Computed values

r²SCAN+rVV10 gives rhombohedral Cl2PSc2 [R-3m] a unit cell volume (hexagonal axes, 15 atoms) of 316.4 Å³ and a volume per atom of 21.09 Å³.
LDA predicts that trigonal BiCoCuSn [P3m1] has a volume of the conventional unit cell of 70.67 Å³ and a number of atoms in the cell of 4.
r2SCAN predicts that tetragonal AsIn2Pt8 [P4/mmm] has a volume of the unit cell (Z = 1) of 179.6 Å³ and a volume per atom of 16.33 Å³.
HISS predicts that Mg4Pt2PdIn [R-3m] has a conventional cell volume (hexagonal axes, Z = 3) of 405.0 Å³ and a volume per atom of 16.87 Å³.
PBE gives MnCoPtPd [Pmm2] a unit cell volume (4 atoms) of 55.82 Å³.
PET-OMat-S (machine-learned potential) predicts that LiGaGe-type LiSbZn has a unit cell volume (6 atoms) of 124.4 Å³.
PBEsol gives tetragonal Br2ClInMg [P4/mmm] a volume of the unit cell of 134.7 Å³, a number of formula units Z of 1 and a volume per atom of 26.94 Å³.
r2SCAN gives tetragonal Si2Zr [I4/mmm] a conventional cell volume (6 atoms) of 98.29 Å³ and a volume per atom of 16.38 Å³.
AM05 gives PbZn3Se2Te2 [Pm] a conventional cell volume of 228.6 Å³ and a number of formula units Z of 1.
r2SCAN gives Cu2CdZnO4 [I-42m] a unit cell volume of 176.4 Å³, a number of formula units Z of 2 and a volume per atom of 11.02 Å³.
r²SCAN+D3(BJ) gives triclinic Al3InSe10 [P1] a volume of the unit cell (14 atoms) of 362.9 Å³.
r2SCAN gives Th3Zr2Pt5Sn5 [R3m] a unit-cell volume (hexagonal axes, Z = 3) of 1096 Å³.
HSE06 predicts that TiInF6 [R-3m] has a volume of the conventional unit cell (hexagonal axes) of 304.9 Å³ and a number of atoms in the cell of 24.
Stillinger-Weber (force field) predicts that monoclinic Cd6S5Se [Cm] has a cell volume V of 607.1 Å³ and a number of formula units Z of 2.
r²SCAN-L gives orthorhombic B4Zr3 [Immm] a volume of the conventional unit cell of 169.7 Å³ and a number of formula units Z of 2.
PBE gives hexagonal B2Re a unit cell volume of 55.02 Å³ and a number of atoms in the cell of 6.
PBE+D3(BJ) gives trigonal HfSSe [P3m1] (remark: doubtful) a conventional cell volume of 68.90 Å³ and a number of formula units Z of 1.
PBEsol gives orthorhombic BCoFe [Fmmm] a cell volume of 204.4 Å³, a number of formula units Z of 8 and a volume per atom of 8.515 Å³.
PET-OMAD-S (machine-learned potential) predicts that Ag2ZnAsSeS3 [Cc] has a unit cell volume (Z = 4) of 716.0 Å³.
PET-OMat-S (machine-learned potential) gives rhombohedral Al5As7Ga2 [R3m] a unit cell volume (hexagonal axes, Z = 3) of 992.2 Å³ and a volume per atom of 23.62 Å³.
PBEsol gives tetragonal Cr3Ga2Mn [P4mm] a cell volume of 71.22 Å³, a number of atoms in the cell of 6 and a volume per atom of 11.87 Å³.
SevenNet-l3i5 (machine-learned potential) predicts that trigonal CdMgO3Zn [P3m1] has a conventional cell volume of 66.51 Å³ and a number of formula units Z of 1.
r²SCAN+rVV10 predicts that trigonal MnO6SrW [P312] has a unit cell volume (9 atoms) of 118.1 Å³.
r2SCAN predicts that tetragonal Ge3Zr2 [I-4m2] has a cell volume V (Z = 4) of 369.8 Å³.
PET-OMat-S (machine-learned potential) predicts that Heusler Cu2NiSn has a unit cell volume of 222.4 Å³ and a number of formula units Z of 4.
r2SCAN predicts that orthorhombic Ag2Al [Cmc21] has a unit cell volume of 203.2 Å³ and a number of formula units Z of 4.
r²SCAN+rVV10 predicts that triclinic F6HgV [P-1] has a unit cell volume (Z = 1) of 106.6 Å³ and a volume per atom of 13.32 Å³.
r2SCAN gives monoclinic B6Ba3Ca5LiN12Na [Cm] a unit cell volume (56 atoms) of 822.1 Å³ and a volume per atom of 14.68 Å³.
r²SCAN+rVV10 gives monoclinic CuLu4Te8 [Pm] a unit cell volume of 363.9 Å³, a number of formula units Z of 1 and a volume per atom of 27.99 Å³.
LDA gives rhombohedral MgS2Zn [R-3m] a unit cell volume (hexagonal axes) of 265.0 Å³ and a number of formula units Z of 3.
PET-MAD-S 1.6 (machine-learned potential) predicts that hexagonal FScTe3Zn2 [P-6m2] has a cell volume V of 149.8 Å³ and a number of formula units Z of 1.
mBEEF gives orthorhombic BeCd2O3 [Imm2] a unit cell volume (12 atoms) of 151.6 Å³.